## Si: the Si(001) surface with 1 B, 2 P and 2 H added, and 2 Si removed, structure c8e555
PBEsol results
net change in energy since the start: -0.62 eV

## HfO2: polar orthorhombic HfO2 with 1 La and 1 Zr added, and 2 Hf and 1 O removed, in charge state −2, structure 18ab95
PBEsol results
net change in energy since the start: -0.46 eV